Simulation summary

- ordered CaSe0.25S0.75 [I-43m]: r2SCAN+rVV10 volume of the conventional unit cell 1508 Å³, number of atoms in the cell 64
- Ba3RhSe5 [P-1]: r²SCAN volume of the conventional unit cell 1127 Å³, number of formula units Z 4, volume per atom 31.31 Å³